Calculated properties

formula, space group, system, method, conduction-band deformation potential [eV]
Se2Zr, #164, "temperature: 600, bands: hse06, carriers: electrons, doping: 19", "strained cells' levels (r2SCAN, without spin-orbit coupling)", 3.2
CaInBr3, Cmcm, -, "strained cells' levels (r2SCAN, without spin-orbit coupling)", 3.4